RbSnP (space group R3m)
functional: HSE06
unit cell volume (hexagonal axes): 282.7 Å³
number of atoms in the cell: 9

SrAl2ZrO6 (space group P4/mmm)
functional: SCAN
unit cell volume: 99.63 Å³
number of formula units Z: 1
volume per atom: 9.963 Å³

CrTiO3 (space group Cc)
functional: r2SCAN+U
unit-cell volume: 204.8 Å³
number of atoms in the cell: 20

La6AuN (space group R-3)
functional: r2SCAN
unit cell volume (hexagonal axes, 24 atoms): 787.7 Å³

Zr2Sn2S5Se3 (space group P3m1)
functional: r2SCAN+D3(BJ)
unit cell volume (12 atoms): 286.9 Å³

Ti3NbAl4 (space group Pm)
functional: PET-OMAD-S (machine-learned potential)
cell volume (Z = 1): 128.1 Å³

orthorhombic SiS2 (space group Ibam)
functional: PET-OMat-S+D3(BJ) (machine-learned potential)
conventional cell volume (12 atoms): 285.4 Å³

HfTiGa2 (space group P4/mmm)
functional: r2SCAN
conventional cell volume: 67.28 Å³
number of atoms in the cell: 4
volume per atom: 16.82 Å³

In2AlN2Sb (space group P3m1)
functional: PET-OMAD-S (machine-learned potential)
conventional cell volume (6 atoms): 109.4 Å³

Hf2Ti2Ru (space group R-3m)
functional: HISS
volume of the conventional unit cell (hexagonal axes, 15 atoms): 270.0 Å³

Cu3Si (space group Pm-3m)
functional: r2SCAN+D3(BJ)
unit cell volume (Z = 1): 46.02 Å³
volume per atom: 11.50 Å³

Ca6Mg3Ag2Au (space group Cmmm)
functional: r2SCAN
volume of the unit cell: 664.3 Å³
number of formula units Z: 2
volume per atom: 27.68 Å³

Sc3Cr2Si3 (space group Cmcm)
functional: r2SCAN
unit cell volume (Z = 4): 556.2 Å³

TiCrN2 (space group P-3m1)
functional: PBEsol
unit cell volume: 106.6 Å³
number of atoms in the cell: 12

ScCu2Au2Sn (space group Imm2)
functional: optB88-vdW
volume of the conventional unit cell (12 atoms): 214.0 Å³

LaInBr4 (space group R-3m)
functional: r2SCAN+rVV10
conventional cell volume (hexagonal axes): 615.8 Å³
number of atoms in the cell: 18

Ga2ZrO5 (space group P21/c)
functional: r2SCAN
unit cell volume (Z = 4): 334.4 Å³

In2Se2S (space group Cc)
functional: PBEsol
unit cell volume: 556.4 Å³
number of formula units Z: 4

Pb2OSe (space group P21/m)
functional: rev-vdW-DF2
cell volume (Z = 2): 205.2 Å³

AlGeTe3 (space group R-3)
functional: r2SCAN+rVV10
volume of the unit cell (hexagonal axes): 885.0 Å³
number of atoms in the cell: 30
volume per atom: 29.50 Å³

Na3TeF (space group Pm-3m)
functional: PBEsol
unit cell volume (5 atoms): 101.7 Å³

LaZn2GaGe (space group Imm2)
functional: r2SCAN
unit cell volume (Z = 2): 196.1 Å³

CuAl5 (space group C2/m)
functional: HSE12s
cell volume (12 atoms): 186.8 Å³

Gd2MgSiO6 (space group P21/c)
functional: PBE
volume of the conventional unit cell: 217.0 Å³
number of formula units Z: 2